Computed values

r2SCAN run on alpha-Al2O3, Cl–F defect pair (Cl_O–F_O) finished: lowest energy found relative to the nearest-neighbour configuration for defects 3.79 Å apart in charge state +2 = 0.41 eV, lowest energy found relative to the nearest-neighbour configuration for defects 3.96 Å apart in charge state +2 = 0.08 eV, lowest energy found relative to the nearest-neighbour configuration for defects 4.34 Å apart in charge state +2 = 0.16 eV
r2SCAN run on cubic C in Fd-3m, Ge–S defect pair (Ge_C–S_C) finished: lowest energy found relative to the nearest-neighbour configuration for defects 2.52 Å apart in charge state +2 = -0.91 eV, lowest energy found relative to the nearest-neighbour configuration for defects 2.95 Å apart in charge state +2 = -0.85 eV, lowest energy found relative to the nearest-neighbour configuration for defects 3.56 Å apart in charge state +2 = -0.75 eV